Calculated properties

1. Na2CaNpSe4 in P2/m: r2SCAN+rVV10 electron DOS mass m$_{de}$ 4.3 m_e, CB effective density of states at room temperature 2.2e+20 per cm³, separation between the lowest conduction band and the next one of the same spin 0.00 eV, hole effective mass m$_p$* 1.5 m_e, m$_h$* (DOS) 2.4 m_e, effective density of states in the valence band at room temperature 9.5e+19 per cm³
2. triclinic ZrF$_4$·3H$_2$O in P$\bar{1}$, No. 2: r2SCAN+rVV10 main component V$_{zz}$ of the EFG tensor at Zr -10.8 ×10²¹ V/m², asymmetry parameter η of the Zr EFG tensor 0.22, Zr quadrupolar coupling constant C$_Q$ (absolute value) 45.9 MHz, frequency of the uppermost Zr NQR line 13.6 MHz
3. trigonal potassium lead manganese bromide KPbMnBr$_6$ in P$\bar{3}$1c, No. 163: r2SCAN+U+rVV10 m$_h$* (ab plane) 10 m_e, hole effective mass along the c axis 11 m_e
4. monoclinic bismuth gallium chromium oxide BiGaCrO$_5$ in C2/c, No. 15: r2SCAN+U ρλ product along the least favorable axis 249 ×10⁻¹⁶ Ω m², spin polarization of the current 100 %